Computed values

Hole transport in MoW₃S₈ [P-6m2] was studied in HSE06+SOC, where its Seebeck coefficient at 300 K and a carrier concentration of 1e+18 cm⁻³ equals 434 μV/K, its Seebeck coefficient at 300 K and a carrier concentration of 1e+19 cm⁻³ equals 240 μV/K, its Seebeck coefficient at 300 K and a carrier concentration of 1e+20 cm⁻³ equals 81 μV/K and its Seebeck coefficient at 300 K and a carrier concentration of 1e+21 cm⁻³ equals 38 μV/K. The point defect Biᵢ in Bi₄Au₃Sm₃ [I-43d] (in the growth regime where the defect forms most readily) was studied in r2SCAN+rVV10 with HSE06 band edges, where its midgap formation energy equals 2.87 eV. KBr₂F [P4/mmm] was studied in r2SCAN+rVV10 shifted to the HSE06 gap, where its refractive index n (λ → ∞) equals 1.87, its electronic part of the relative permittivity (ε_el) equals 3.49, its index of refraction at 589 nm equals 1.95, its optical anisotropy Δn in the long-wavelength limit equals 0.816, its birefringence at 589 nm equals 0.976 and its photon energy at which the direct absorption coefficient reaches 1 μm⁻¹ equals 4.07 eV. Within r²SCAN, AgSc₂La [P4/mmm] (remark: metallic, and in good metals electrons carry most of the heat) is found to have a Pugh's ratio B/G of 1.67, a longitudinal sound velocity of 4.04 km s⁻¹, a transverse wave speed c_T of 2.33 km s⁻¹, an average sound velocity of 2.59 km s⁻¹, a θ_D of 262 K and a minimum lattice thermal conductivity of 0.56 W/(m·K).